First-principles data

Formula  Symmetry  System  experiment  Method  Result
C2MgO6Tl2  R-3  -  -  HSE06  computed minimum vertical gap between the valence and conduction bands 4.52 eV
SbSeCl  Pnma  -  -  r2SCAN+rVV10  atomic volume 27.4 Å³/atom
HfWN2  P-6m2  -  -  PBEsol  θD from elastic constants 556.1 K
Gd2N2H  Cm  -  -  r2SCAN  maximum local moment m_max 6.92 μ_B; spontaneous magnetization 0.00 T; energetic preference for ferromagnetism over the lowest-lying alternative ordering -1 meV per magnetic atom
silver chromium fluoride (AgCrF4)  Fdd2  -  -  r2SCAN+U  maximum local moment m_max 2.34 μ_B; spontaneous magnetization 0.00 T; energetic preference for ferromagnetism over the lowest-lying alternative ordering -4 meV per magnetic atom
scandium gallium aluminum nitride (ScGaAl2N4)  P-42m  +3.6% biaxial strain in the (001) plane, other dimensions held  -  PBEsol  energy difference ΔE with respect to the unstrained lattice 32.77 meV/atom; ⟨σ∥⟩ (tension positive) 12.04 GPa
Ga3InP3As on GaAs at −0.4% strain, cation first  -  -  -  PBEsol  barrier strain magnitude 0.619 %
lutetium gold telluride (LuAuTe2)  P3m1  -  -  r2SCAN  computed bandgap energy 0.98 eV
LaThZn4  Pmmm  1 + 1 superlattice  -  r2SCAN  average DOS within approximately ±0.4 eV of the Fermi level 0.876 states/eV per atom
rocksalt lead(II) selenide  Fm-3m  -  thermal conductivity 0.017 W/(cm K) (298 K, lattice part)  PBEsol  mean κ_lat (T = 300 K) 1.958 W m⁻¹ K⁻¹; average lattice thermal conductivity of the isotopically pure crystal at room temperature 1.968 W m⁻¹ K⁻¹
AlCNTi  R3m  on the lattice of AlZrCN  -  HSE06  computed lowest direct band-gap energy E_dir 2.008 eV
Li3Sb  Fm-3m  -0.8% uniaxial strain along [110]  unstrained Li3Sb (β, Fm-3m): band gap 1.25 eV  PBE  computed bandgap energy 0.67 eV